Calculated properties

compound & space group & system & theory & result \\
\hline
CaCu₂F₆ & No. 12 & - & r2SCAN & me* (5° from c*) 38 m_e; effective mass of electrons along the crystallographic b axis 42 m_e \\
C₁₂H₁₀N₂O₇S₂Zn₂ & No. 2 & - & r²SCAN+rVV10 & formation enthalpy -0.50 eV/atom \\
MgMn₂O₄ (magnesium manganite) & No. 141 & at a temperature of 300 K & r²SCAN+U & lattice thermal conductivity along the a axis 24 W/(m K); κ_lat (b axis) 24 W/(m K); c-axis lattice thermal conductivity 14 W/(m K) \\
TiTe (titanium monotelluride) & No. 194 & - & r2SCAN & percentage lattice strain Δa/a at 1% volume dilatation 0.49; percentage change in lattice constant c for a volume change of 1% 0.03 \\